Task: estimate the MACE-MPA-0 (machine-learned potential) result for Na₂TaNbO₆ [R3, No. 146].
Answer: unit cell volume (hexagonal axes) 372.2 Å³ and number of atoms in the cell 30

Q: What does PET-MAD-S 1.6 (machine-learned potential) give for PdAuAg₂ [Pmm2, No. 25]?
A: The conventional cell volume is 67.29 Å³, the number of formula units Z is 1 and the volume per atom is 16.82 Å³.

Task: estimate the r²SCAN result for MgSi(BO₃)₂ [R3̄, No. 148].
Answer: unit cell volume (hexagonal axes, Z = 3) 245.7 Å³ and volume per atom 8.190 Å³

Task: estimate the r²SCAN result for Sr₄Sn₁₁WO₁₆ [P1, No. 1].
Answer: volume of the unit cell (Z = 1) 593.3 Å³

Q: What does r²SCAN give for GaAlAsN [Pmc2₁, No. 26]?
A: The unit cell volume is 127.4 Å³, the number of atoms in the cell is 8 and the volume per atom is 15.93 Å³.

Task: estimate the r²SCAN result for In₂Au₂Al₃Sb₇ [R3m, No. 160].
Answer: volume of the conventional unit cell (hexagonal axes, 42 atoms) 1295 Å³

Q: What does r²SCAN give for V₂CrMnSi [R3m, No. 160]?
A: The cell volume V (hexagonal axes, Z = 3) is 185.5 Å³.

Task: estimate the GGA-PBE result for InGaAl₄B₂P₈ [Pm, No. 6].
Answer: cell volume 302.4 Å³ and number of formula units Z 1